OFR2 predicts that AgCu (Pm-3m) (remark: doubtful) has an average band velocity magnitude at EF of 10.62 10⁵ m/s.
DFT (r2SCAN) gives NbWB2 (Amm2, no. 38) (remark: doubtful) an average band velocity magnitude at EF of 6.165 10⁵ m/s.
r²SCAN+SOC predicts that WMoIrAl (Pmmm, no. 47) (remark: doubtful) has an average band velocity magnitude at EF of 3.285 10⁵ m/s.
r²SCAN-L predicts that Ni2AuZn (I4/mmm) (-2.25% biaxial strain in the (001) plane) has an average band velocity magnitude at EF of 3.158 10⁵ m/s, a ΔE vs. the undeformed cell of 3.626 meV atom⁻¹ and a mean in-plane stress σ∥ (positive = tensile) of -2.565 GPa.